Task: estimate the r2SCAN result for KBaSiTe3 (C2/m).
Answer: volume 42 Å³ per atom

Q: What does r²SCAN+rVV10 shifted to the HSE06 gap give for BaInSb (P3m1)?
A: The refractive index at 589 nm (across c) is 4.14 and the refractive index at 589 nm (along c) is 3.51.

Q: What does r2SCAN give for the MgHgTe2(001) surface (P-4m2)?
A: The surface ionization energy is 5.8 eV.

Task: estimate the r2SCAN result for the BiZn2SbO6(11-20) surface (R3) (top layer 2 O, then O and BiZn2Sb, from the bulk band edges).
Answer: surface electron affinity 4.0 eV

Task: estimate the r2SCAN result for Zr6RuIr (I4/mmm).
Answer: states at the Fermi level per eV per atom of its element (Zr 4d) 0.70, states at the Fermi level per eV per atom of its element (Ru 4d) 0.65 and states at the Fermi level per eV per atom of its element (Ir 5d) 0.50

Task: estimate the PBEsol result for MnAl2Ge (Cmcm) (-1.5% biaxial strain in the (010) plane).
Answer: calculated band gap 0.0 eV

Task: estimate the r2SCAN result for La2Co2Zn2C (C2/m).
Answer: field gradient Vzz (C) -2.77 ×10²¹ V/m² and field gradient's asymmetry (C) 0.24

Q: What does MACE-MPA-0 (machine-learned potential) give for AlTa2W5 (Pm)?
A: The energy of formation is 0.0 eV per atom.

Q: What does r²SCAN+rVV10 give for C30H22N8O2 (P-1)?
A: The volume is 9 Å³ per atom.

Task: estimate the r2SCAN result for Pt4Cu3Ga (I4/mmm).
Answer: interband ε2 (3 eV) 14 and interband ε2 (5 eV) 5.5

Q: What does HSE06+SOC give for Cu2ZnSnTe3Se (Cm)?
A: The undoped carriers of each sign (300 K) is 2.2e+16 per cm³, the undoped carriers of each sign (600 K) is 1e+18 per cm³ and the undoped carriers of each sign (900 K) is 5.2e+18 per cm³.

Q: What does r2SCAN give for Y2MgSn9 (P4/mmm)?
A: The energy of formation is -0.2 eV per atom.

Q: What does r²SCAN+SOC give for C15H18N2O (P1)?
A: The r2SCAN gap with the coupling is 3.80 eV.

Task: estimate the r2SCAN result for Fe2Pd8Au (Immm).
Answer: plasma frequency 3.92 eV, rms Fermi velocity 4.42 ×10⁵ m/s, resistivity times mean free path 17.0 ×10⁻¹⁶ Ω m², lowest plasma frequency 3.71 eV, highest plasma frequency 4.28 eV and resistivity times mean free path along best axis 14.4 ×10⁻¹⁶ Ω m²

Q: What does r2SCAN give for Pd4P (I4_1/a)?
A: The nearest neighbours (Pd–P) is 2.33 Å.

Task: estimate the r²SCAN+rVV10 result for monoclinic ZrSe3(001) on top of columbite CaNb2O6(010).
Answer: work of separation 0.331 J/m², shortest distance across 3.19 Å and interface dipole -0.327 eV

Q: What does MACE-MPA-0 (machine-learned potential) give for Hf2S (P63/mmc) (+2.4% biaxial strain in the (10-10) plane)?
A: The lowest optical phonon at the zone centre (negative if imaginary) is 55.49 cm⁻¹.

Q: What does r2SCAN give for CaCu2Zn5 (Immm)?
A: The states at the Fermi level per eV per atom of its element (Ca 3d) is 0.62, the states at the Fermi level per eV per atom of its element (Cu 3d) is 0.071 and the states at the Fermi level per eV per atom of its element (Zn 3d) is 0.007.

Q: What does r²SCAN+rVV10 with HSE06 band edges give for an In vacancy (V_In) in AgIn2PSe2 (I-4m2) (at the allowed chemical potentials that minimize its formation energy) (remark: further charges may be stable)?
A: The formation energy with Fermi level in mid gap is 3.07 eV.

Task: estimate the r²SCAN+rVV10 result for AuSb (Cmcm).
Answer: permittivity at 633 nm (ε1) -13 and permittivity at 633 nm (ε2) 17

Q: What does r2SCAN give for Rb3Na2AgF9 (C2/m)?
A: The electrons per atom (filled shells, Rb 4p) is 6.0, the band centre from the Fermi level (filled shells, Rb 4p) is -7.63 eV, the electrons per atom (filled shells, Ag 4d) is 8.7, the band centre from the Fermi level (filled shells, Ag 4d) is -4.95 eV, the electrons per atom (filled shells, F 2p) is 5.7 and the band centre from the Fermi level (filled shells, F 2p) is -2.02 eV.

Task: estimate the r²SCAN+U result for Ba2AmMoO6 (C2/m).
Answer: sizes of spin moments (with spin-orbit coupling, Am) 4.86 μB and sizes of spin moments (with spin-orbit coupling, Mo) 0.73 μB

Task: estimate the r²SCAN+rVV10 shifted to the HSE06 gap result for K2PbI4 (Cmmm).
Answer: refractive index at 589 nm (along a) 2.02, refractive index at 589 nm (along b) 2.04 and refractive index at 589 nm (along c) 2.09

Task: estimate the r2SCAN result for Cu3Ga2 (C2/m).
Answer: volume 13 Å³ per atom